First-principles data

Pb15Zr16PoO48 (Cm) was studied in r2SCAN, where its bandgap calculated with spin–orbit coupling (SOC) equals 1.79 eV.

tetragonal Co14NiIr (P4/mmm, tetragonal) was studied in r2SCAN, where its bandgap calculated with spin–orbit coupling (SOC) equals 0.00 eV.

Within r2SCAN, cubic EuIrP (P213, cubic) is found to have a bandgap calculated with spin–orbit coupling (SOC) of 0.00 eV.

Within r2SCAN, tetragonal Ba2Au3Ga4Si (P-4m2, tetragonal) is found to have a bandgap calculated with spin–orbit coupling (SOC) of 0.00 eV.

CuAuGa (P42/mmc) was studied in r2SCAN, where its bandgap calculated with spin–orbit coupling (SOC) equals 0.00 eV.

Within r2SCAN, orthorhombic LaPtGa2 (Cmcm, orthorhombic) is found to have a bandgap calculated with spin–orbit coupling (SOC) of 0.00 eV.

LuHI (R-3m) was studied in HSE06, where its bandgap calculated with spin–orbit coupling (SOC) equals 0.00 eV.

Within r2SCAN, tetragonal PuAgAsO (P4/nmm, tetragonal) is found to have a bandgap calculated with spin–orbit coupling (SOC) of 0.00 eV.

hexagonal Sr2Au3Ga6 (P-62m, hexagonal) was studied in r2SCAN, where its bandgap calculated with spin–orbit coupling (SOC) equals 0.00 eV.

A statistically disordered mixed crystal of WS1.485Te0.515 (R3m, rhombohedral) was studied in HSE06, where its bandgap calculated with spin–orbit coupling (SOC) equals 1.47 eV, its calculated lowest direct bandgap equals 2.00 eV and its calculated band-gap bowing equals -0.20 eV.

Within r2SCAN, monoclinic EuTeO4 (P2, monoclinic) is found to have a bandgap calculated with spin–orbit coupling (SOC) of 0.00 eV.

tetragonal MnRh2Ir (I-4m2, tetragonal) was studied in r2SCAN, where its bandgap calculated with spin–orbit coupling (SOC) equals 0.00 eV.